With r2SCAN with independent particles and G0W0's gap, where absorption reaches 1 per μm, we obtain for warwickite MgScO4B (gap: G0W0, wavelength: 589, thickness: 500) a photon energy at which absorption reaches 1 per μm of 7.91 eV. With r2SCAN+U with independent particles and r2SCAN+U's gap, where absorption reaches 1 per μm, we obtain for Cu3Sr2O5 [Cmmm] (remark: by direct transitions alone, 0.40 eV above the indirect gap) a photon energy at which absorption reaches 1 per μm of 1.59 eV. With r2SCAN+U with independent particles and HSE06's gap, where absorption reaches 1 per μm, we obtain for CrVO4-type titanium(III) phosphate [Cmcm] (gap: HSE06, wavelength: 193, thickness: 500) (remark: by direct transitions alone, 0.21 eV above the indirect gap) a photon energy at which absorption reaches 1 per μm of 3.45 eV. Calculations on Ga8Sn3Te17 [P4] with an independent-particle absorption spectrum (r2SCAN+rVV10, shifted to HSE06's gap) (remark: by direct transitions alone, 0.28 eV above the indirect gap) yield a photon energy at which absorption reaches 1 per μm of 1.35 eV. With r2SCAN+U with independent particles and HSE06's gap, where absorption reaches 1 per μm, we obtain for TaTiO4 [I4_1md] (gap: HSE06, wavelength: 589, thickness: 500) (remark: 0.36 eV above the gap) a photon energy at which absorption reaches 1 per μm of 2.44 eV. Calculations on Fe4O5 [Cmcm] with r2SCAN+U with independent particles and r2SCAN+U's gap, where absorption reaches 1 per μm yield a photon energy at which absorption reaches 1 per μm of 1.29 eV.